Simulation summary

- zinc-blende Ge0.5Si0.5: r2SCAN meta-GGA energy above hull 13 meV/atom, cohesive energy 4.26 eV/atom, density 3.92 g/cm³
- tetragonal AlScY2O (P4/mmm): r2SCAN meta-GGA electrons per atom (filled shells, O 2p) 4.9, band centre from the Fermi level (filled shells, O 2p) -6.66 eV
- orthorhombic RuLa3 (Cmcm): r2SCAN meta-GGA width of hyperbolic range 0.00 eV, mean interband ε2 from 800 to 2500 nm 45
- triclinic V6MgO5F19 (P1): r2SCAN+U+rVV10 field gradient Vzz (Mg) 0.55 ×10²¹ V/m², field gradient's asymmetry (Mg) 0.15, quadrupole coupling size (Mg) 2.63 MHz, highest NQR line (Mg) 0.787 MHz
- Cu2ZnSnS4 (I-42m), Cu on Zn's site, in the growth that favours it most: r2SCAN with HSE06 band edges (remark: further charges may be stable) formation energy with Fermi level in mid gap 0.19 eV
- orthorhombic In2AlGa3Zn2 (Immm): OFR2 volume 18.5 Å³/atom
- monoclinic KLi3FeC6O12 (C2/c): r2SCAN+U mean Bader basin volume (K) 20.9 Å³, mean Bader basin volume (Li) 3.0 Å³, mean Bader basin volume (Fe) 9.9 Å³, mean Bader basin volume (C) 5.4 Å³, mean Bader basin volume (O) 16.9 Å³
- cubic Th6CoCl15 (Im-3m): r2SCAN+rVV10 electron density of states mass 4.7 m_e, effective density of conduction states at 300 K 2.6e+20 per cm³, distance to the next conduction band 0.00 eV, hole mass 1.1 m_e, hole density of states mass 4.9 m_e, effective density of valence states at 300 K 2.7e+20 per cm³
- triclinic zinc metatitanate (P-1): r2SCAN meta-GGA field gradient Vzz (Zn) -4.63 ×10²¹ V/m², field gradient's asymmetry (Zn) 0.86, quadrupole coupling size (Zn) 13.7 MHz, highest NQR line (Zn) 3.70 MHz, field gradient Vzz (Ti) 3.05 ×10²¹ V/m², field gradient's asymmetry (Ti) 0.74
- monoclinic HfO2 (P21/c), F on O's site next to a vacancy of Hf: HSE06 hybrid DFT metastable transition level above valence band (-2/-3) 1.71 eV, metastable transition level below conduction band (-2/-3) 3.97 eV
- tetragonal SrLi2GeS4 (I-42m), Sb atom occupying a Ge lattice site: r2SCAN with HSE06 band edges transition level above valence band (+1/0) 2.13 eV, transition level below conduction band (+1/0) 1.11 eV, transition level above valence band (0/-1) 2.53 eV, transition level below conduction band (0/-1) 0.71 eV
- CdMn(CO3)2 (R-3): r2SCAN+U energy above hull 0.0 meV/atom, density 4.38 g/cm³
- monoclinic InMg6Ba2 (C2/m): r2SCAN meta-GGA plasma frequency 3.31 eV, rms Fermi velocity 4.81 ×10⁵ m/s, resistivity times mean free path 23.4 ×10⁻¹⁶ Ω m², lowest plasma frequency 3.21 eV, highest plasma frequency 3.43 eV, resistivity times mean free path along best axis 21.2 ×10⁻¹⁶ Ω m²
- RhAs2 (P21/c): HSE06 + spin-orbit coupling undoped Seebeck coefficient (600 K) 194 μV/K, undoped Seebeck coefficient (900 K) 141 μV/K
- hexagonal Pt8SrBaB2 (P6/mmm): r2SCAN meta-GGA states at the Fermi level per eV per atom of its element (Ba 5d) 0.079, states at the Fermi level per eV per atom of its element (Sr 4d) 0.12, states at the Fermi level per eV per atom of its element (Pt 5d) 0.48, states at the Fermi level per eV per atom of its element (B 2p) 0.19
- trigonal Cd2Ba2O2TeSe (P3m1): r2SCAN+rVV10 mean phonon frequency (Ba) 94 cm-1, mean phonon frequency (Cd) 108 cm-1, mean phonon frequency (O) 322 cm-1, mean phonon frequency (Te) 104 cm-1, mean phonon frequency (Se) 130 cm-1